crystal, symmetry, method, result
tetragonal O4 Sn2 Ti1, P42/mbc, r2SCAN, cell volume 432.0 Å³; number of formula units Z 4
TiW5N6, P-31m, PBE, cell volume 121.2 Å³; number of atoms in the cell 12